Calculated properties

CeK$_2$Na$_2$O$_4$ [No. 12], T/K = 600 by r²SCAN => lattice thermal conductivity 2.1 W/(m K), isotopically pure lattice thermal conductivity 2.1 W/(m K), lattice thermal conductivity in 100 nm grains 1.8 W/(m K), lattice thermal diffusivity 0.95 mm²/s, isochoric heat capacity 2.25 MJ/(m³ K), heat capacity weighted anharmonic linewidth percent of frequency 7.4
V$_3$WZr$_2$ [No. 166] by PBEsol => resistivity at 300 K 56.4 μΩ cm
Ca$_2$CrNbO$_6$ [No. 14] by HSE06 => computed least direct gap 3.79 eV
NbC/AlN(0001) Schottky junction by r2SCAN with HSE06 band edges (remark: this method failed its lab check) => electron barrier 2.01 eV, hole barrier 3.60 eV
La$_3$Mg [No. 123] by r²SCAN => bulk modulus 27 GPa
InMg$_8$ [No. 139] by PET-OMat-S (machine-learned potential) => elastic constant C44 17.22 GPa, Poisson's ratio (Hill average) 0.319, longitudinal speed of sound in a polycrystal 4.674 km/s, transverse speed of sound in a polycrystal 2.409 km/s, elastic Debye temperature 283.3 K
elpasolite-type F$_6$FeK$_2$Li by r2SCAN+U => bulk modulus 55 GPa
Al$_{11}$IrLa [No. 12] by r²SCAN => states at the Fermi level 0.37 per eV per atom
monoclinic zirconia [No. 14], Zr vacancy neighboring a Cl dopant on an O site (VZr–ClO) by HSE06 (remark: Cl_O–v_Zr(+1) can rearrange into a lower defect; the host may rearrange around Cl_O–v_Zr(+1); Cl_O–v_Zr can rearrange into a lower defect; shallow levels aren't counted) => highest stable charge 1 e
B$_6$Co$_{19}$Pr$_5$ [No. 191] by r2SCAN+DMFT at 600 K with a fixed double counting (remark: 4f levels left out) => magnetic ions' share of the states at the poorer edge of the gap by DMFT, taken as 0 if there is no gap or a wide band sets it 0.00 %
MoNb$_6$Rh [No. 200] by r²SCAN => interband ε2 (0.5 eV) 110, interband ε2 (0.75 eV) 88, interband ε2 (1 eV) 70, interband ε2 (1.25 eV) 59, interband ε2 (1.5 eV) 42, interband ε2 (2 eV) 36
amorphous gallium-germanium-arsenic-selenium (23 at.% Ga, 21 at.% Ge, 23 at.% As and 33 at.% Se) by r2SCAN+rVV10 (remark: a learned potential made the glass) => mean Born charge (As) -0.77 e, mean Born charge (Ga) 2.39 e, mean Born charge (Ge) 1.37 e, mean Born charge (Se) -2.08 e
Al$_2$Co$_3$Hf [No. 164] by r²SCAN => shear modulus 105 GPa, Young's modulus 259 GPa, Poisson ratio 0.24, density 8.74 g/cm³, hydrostatic bulk modulus 164 GPa, universal anisotropy index 0.10
C$_{32}$H$_{28}$N$_4$NiO$_8$ [No. 2] by r2SCAN+rVV10 shifted to the HSE06 gap => onset of direct absorption at 1 per μm 4.40 eV, computed onset above band gap 0.80 eV, onset of direct absorption at 10 per μm 4.48 eV, direct absorption at 589 nm 0.00 per μm, efficiency of an ideal solar cell 0.5 μm thick by direct absorption 0.2 %
Bi$_4$GeS$_7$ [No. 164] by r2SCAN+rVV10 => hole mass (in the ab plane) 0.92 m_e, hole mass (along c) 1.1 m_e
Ag$_2$AlInTe$_4$ [No. 82], In-on-Ag antisite defect (InAg), Wyckoff position 2a at (0, 0, 0), chemical potentials most favourable to the defect by r2SCAN+rVV10 with HSE06 band edges => formation energy with Fermi level at valence band top (charge +2) -0.51 eV, formation energy with Fermi level at valence band top (charge 0) 1.27 eV, formation energy with Fermi level at valence band top (charge -1) 3.08 eV, formation energy with Fermi level at valence band top (charge -2) 4.69 eV
BaGa$_3$Ru [No. 221] by r²SCAN => net moment 0.00 μB per atom
LaMg2Pd4Al [R-3m] by r²SCAN => states at the Fermi level per eV per atom of its element (La 5d) 0.93, states at the Fermi level per eV per atom of its element (La 4f) 0.10, states at the Fermi level per eV per atom of its element (Pd 4d) 0.15, states at the Fermi level per eV per atom of its element (Al 3p) 0.55
Cl$_3$PZn$_3$ [No. 6] by r2SCAN+rVV10 => energy above hull 3 meV/atom, cohesive energy 2.79 eV/atom, density 3.37 g/cm³
Cr$_3$Mo$_5$ [No. 123] by PET-OMat-S (machine-learned potential) => shear modulus (Hill average) 99.13 GPa, Young's modulus (Hill average) 260.7 GPa, elastic constant C11 409.1 GPa, elastic constant C12 140.1 GPa, elastic constant C13 149.8 GPa, elastic constant C33 415.6 GPa
As$_2$K$_2$Nb [No. 72] by r²SCAN (remark: the magnetic order is undecided) => largest atomic moment 0.65 μB, magnetisation 0.00 T, lead of parallel spins over the best other order -0.5 meV per magnetic atom
CrF$_6$Y [No. 12] by r2SCAN+U+rVV10 => electron mass within layers 3.7 m_e, electron density of states mass 5.9 m_e, effective density of conduction states at 300 K 3.6e+20 per cm³, distance to the next conduction band of its spin 0.00 eV, distance to the conduction bottom of the other spin 0.78 eV, hole mass 14 m_e
H$_2$O$_{14}$PdS$_4$ [No. 14] by r2SCAN+rVV10 => elastic constant (C44) 16.5 GPa, elastic constant (C55) 10.2 GPa, elastic constant (C66) 19.1 GPa, elastic constant (C15) 3.5 GPa, elastic constant (C25) 6.3 GPa, elastic constant (C35) -3.8 GPa
cesium dibromoiodide (CsIBr$_2$) [No. 166] by r2SCAN+rVV10 => electron density of states mass 1.5 m_e, effective density of conduction states at 300 K 4.8e+19 per cm³, distance to the next conduction band 2.39 eV, hole mass 2.8 m_e, hole density of states mass 5.3 m_e, effective density of valence states at 300 K 3.1e+20 per cm³